Simulation summary

With r²SCAN+U, we obtain for BaCoTeO5 [C2/c] a hull distance of 32 meV per atom, a mass density of 5.79 g/cc and a SOC-corrected formation energy of -1.827 eV per atom. Calculations on EuGe3 [P63/mmc] with r2SCAN yield a phonon cutoff frequency of 214 cm⁻¹, a mean phonon frequency of 114 cm⁻¹, an equivalent Debye temperature for the first phonon frequency moment of 218 K, a largest gap in the phonon spectrum of 23 cm⁻¹, a ZPVE of 21.2 meV per atom and a specific heat at constant volume at 298 K of 0.262 J/(g K). With r²SCAN+U, we obtain for Ni3Mn2V(PO4)6 [R3] a μ_0M_s of 0.35 T and a spin polarization at the Fermi level of 100 %. With r²SCAN with HSE06 band edges, we obtain for the Si(110)–AuAl2 interface (remark: this method failed its lab check) a φ_Bn of 0.74 eV and a φ_Bp of 0.38 eV. With r2SCAN, we obtain for CuAgGa [C2/m] a G-modulus of 31.3 GPa, an E-modulus of 85.6 GPa, a negative ratio of transverse to axial strain of 0.37, a mass density of 8.88 g/cc, a K of 104 GPa and an elastic anisotropy (universal index) of 2.9. With r2SCAN, we obtain for ZrNiBi [F-43m] a pressure coefficient of the highest-frequency mode of 3.5 cm-1/GPa, a γ_i of the highest-frequency mode of 2.15, a min. Grüneisen γ (modes ≥ 50 cm-1) of 2.0 and a volumetric elastic modulus of 114 GPa. With r2SCAN, we obtain for Ca2Ag5 [Ibam] a G-modulus of 18 GPa and an E-modulus of 49 GPa. With r²SCAN+rVV10, we obtain for P42/mnm RuO2(110) on Fm-3m SnF3(100) a shortest interatomic distance across the interface of 2.06 Å and an interfacial dipole energy of -1.03 eV. With r²SCAN+U+rVV10 shifted to the HSE06 gap, we obtain for MnGa2Cl8 [C2/m] a refractive index along the b axis at 589 nm of 1.73, an index of refraction at 589 nm for light polarized 35° from the c-axis of 1.78 and a real part of the refractive index at 589 nm with the electric field 31° off the a axis of 1.80. Calculations on TiFe2Al [P4/mmm] with LDA (remark: doubtful: it includes the strain energy of another functional's geometry) yield an E_f of -0.42 eV per atom. Calculations on TiMnPt2 [Pmmm] with r2SCAN yield a Ti 3d projected DOS at the Fermi level (states/eV per Ti atom) of 1.34, a Mn 3d projected DOS at the Fermi level (states/eV per Mn atom) of 0.44 and a Pt 5d projected DOS at the Fermi level (states/eV per Pt atom) of 0.25. With optB88-vdW, we obtain for Ti3Ir2NiAl3 [P-62m] a lowest zone-centre optic mode frequency (negative when imaginary) of 98.64 cm⁻¹.